[r2SCAN+rVV10] GaAlSe3 in Cc, at 600 K: κ_lat (a axis) = 3.0 W/(m K), b-axis lattice thermal conductivity = 2.4 W/(m K), lattice thermal conductivity along the c axis = 3.4 W/(m K)
[r2SCAN+rVV10] Ba4SiP4 in P42/nmc: electron occupation of the 5p subshell per barium atom = 6.0, DOS-weighted average of E − E_VBM over occupied Ba 5p states = -13.17 eV, electron occupation of the 3p subshell per silicon atom = 2.6, electron occupation of the 3p subshell per phosphorus atom = 4.6, DOS-weighted average of E − E_VBM over occupied P 3p states = -1.52 eV
[r2SCAN meta-GGA] TaVGa2 in Pm, #6: DOS near E_F (about ±0.4 eV) = 0.383 states/eV per atom, highest zone-center phonon frequency of the computed cell = 315.1 1/cm
[HSE06 + SOC] warwickite MgScO(BO3), holes: thermopower at room temperature for a doping level of 1e+18 cm⁻³ = 693 uV/K, thermopower at room temperature for a doping level of 1e+19 cm⁻³ = 495 uV/K, thermopower at room temperature for a doping level of 1e+20 cm⁻³ = 298 uV/K, thermopower at room temperature for a doping level of 1e+21 cm⁻³ = 109 uV/K
[r2SCAN shifted to the HSE06 gap] Ac3Ga5SnO14 in P321, #150: ordinary refractive index at 589 nm = 1.89, refractive index n_c at 589 nm = 1.90
[r2SCAN meta-GGA] Ag3PdSc3O8 in C2/m, #12: volume = 14.2 Å3/atom
[r2SCAN+rVV10] LaYSb in P4/nmm, #129: lanthanum 5d density of states at the Fermi energy per eV per lanthanum atom = 0.96, lanthanum 4f density of states at the Fermi energy per eV per lanthanum atom = 0.073, yttrium 4d density of states at the Fermi energy per eV per yttrium atom = 0.91, antimony 5s density of states at the Fermi energy per eV per antimony atom = 0.008, antimony 5p density of states at the Fermi energy per eV per antimony atom = 0.098
[HSE12] LiBaGaP2 in C2/m, #12, (1 0 0) surface, film thickness 21.6 Å: calculated minimum vertical band gap = 1.466 eV